1. InAlN2 (Pmc21), N on In's site, in equilibrium with the phases into which the crystal would decompose: r2SCAN with HSE06 band edges ΔE<sub>f</sub>(q = +2) with the Fermi energy at the VBM 4.42 eV, ΔE<sub>f</sub>(q = +1) with the Fermi energy at the VBM 5.09 eV, ΔE<sub>f</sub>(q = 0) with the Fermi energy at the VBM 6.33 eV, ΔE<sub>f</sub>(q = -1) with the Fermi energy at the VBM 8.35 eV
2. Hf5In2 (C2/m): DFT (r2SCAN) interstitial electron count per f.u. 0.19